We ran r²SCAN+U on Sr6Mn3FeO14 (space group Amm2) and found that its stiffness coefficient c44 is 80.4 GPa, its stiffness coefficient c55 is 80.4 GPa and its stiffness coefficient c66 is 88.8 GPa.